DFT results

PbZr2Ba3O9 in P-3m1 | r²SCAN | volume of the unit cell (Z = 1): 226.9 Å³ | volume per atom: 15.13 Å³
NiTi11O24 in Pmma | r2SCAN+U | volume of the unit cell (Z = 2): 742.3 Å³
Pt2AgGa2 in P-3m1 | AM05 | volume of the unit cell (Z = 1): 85.08 Å³
In4PBiSb2 in Amm2 | TM | volume of the unit cell: 524.4 Å³ | number of formula units Z: 2
La4AsN3 in Pmmn | r²SCAN | volume of the unit cell (16 atoms): 374.4 Å³
SnTeS4 in P2/m | r2SCAN+rVV10+SOC | volume of the unit cell: 143.7 Å³ | number of formula units Z: 1
Pt3La3As2P in P-3m1 | r²SCAN | volume of the unit cell: 398.2 Å³ | number of formula units Z: 2 | volume per atom: 22.12 Å³
NiAlSi in P4/nmm | r²SCAN | volume of the unit cell: 82.80 Å³ | number of atoms in the cell: 6
Sr4CoCuAg2N2 in I4/mmm | SevenNet-l3i5 (machine-learned potential) | volume of the unit cell (Z = 2): 452.1 Å³
Al2MgH8 in P-3m1 | SevenNet-0+D3(BJ) (machine-learned potential) | volume of the unit cell: 127.2 Å³ | number of atoms in the cell: 11
CsCdCO3H in P-6m2 | GGA-PBEsol | volume of the unit cell (7 atoms): 109.2 Å³
Zn2Mo3N in P4132 | r2SCAN+rVV10 | volume of the unit cell (24 atoms): 308.2 Å³
Ti2CN in R-3m | r²SCAN | volume of the unit cell (hexagonal axes, Z = 3): 117.5 Å³
Ba3Te in C2/m | GGA-PBEsol | volume of the unit cell (8 atoms): 435.9 Å³ | volume per atom: 54.49 Å³
Al8PtCu3Ti4 in I4/mmm | MACE-MPA-0 (machine-learned potential) (remark: doubtful: it relaxed to a cell whose proportions differ from the given one's by over 8%) | volume of the unit cell: 471.5 Å³ | number of formula units Z: 2 | volume per atom: 14.73 Å³
In2AuKS4 in P-3m1 | r2SCAN+rVV10 | volume of the unit cell (Z = 1): 188.3 Å³
Ca6N2BiSb in Fm-3m | r²SCAN | volume of the unit cell: 927.5 Å³ | number of atoms in the cell: 40 | volume per atom: 23.19 Å³
AgCsSi2 in P42/mmc | r²SCAN | volume of the unit cell (8 atoms): 391.2 Å³
CuLi3O3 in P42/mnm | r2SCAN+rVV10 | volume of the unit cell: 270.2 Å³ | number of atoms in the cell: 28
Bi4Ca5Ra in P-3m1 | r2SCAN+rVV10 | volume of the unit cell (10 atoms): 382.5 Å³
Au4Si in I-42m | r²SCAN | volume of the unit cell (Z = 2): 180.2 Å³ | volume per atom: 18.02 Å³
Al2W3Ti2Ta in C2 | GGA-PBEsol | volume of the unit cell: 251.4 Å³ | number of atoms in the cell: 16
PtLaGe in I41md | PET-OMat-S (machine-learned potential) | volume of the unit cell (12 atoms): 281.2 Å³
1T-SnSe2 | MACE-MPA-0+D3(BJ) (machine-learned potential) | volume of the unit cell: 77.30 Å³ | number of formula units Z: 1
FeV2B2 in P4/mbm | r²SCAN | volume of the unit cell: 93.70 Å³ | number of atoms in the cell: 10
Mo3K2S3 in P-6m2 | r2SCAN+rVV10 | volume of the unit cell (16 atoms): 350.9 Å³
FeCuLi2O4 in P21/m | r2SCAN+U | volume of the unit cell: 141.1 Å³ | number of atoms in the cell: 16
Hf3SnPb2O9 in P-3m1 | MACE-MPA-0 (machine-learned potential) | volume of the unit cell: 216.0 Å³ | number of atoms in the cell: 15
CdLiFrO2 in C2/m | r²SCAN | volume of the unit cell: 362.6 Å³ | number of atoms in the cell: 20
BiAgNaCl6 in C2/c | r2SCAN+rVV10 | volume of the unit cell (36 atoms): 951.1 Å³
Ga2CrS4 in P-3m1 | LDA (remark: doubtful) | volume of the unit cell: 128.6 Å³ | number of atoms in the cell: 7 | volume per atom: 18.38 Å³
GeTeO4 in Cmmm | MACE-MPA-0 (machine-learned potential) | volume of the unit cell (12 atoms): 147.1 Å³ | volume per atom: 12.26 Å³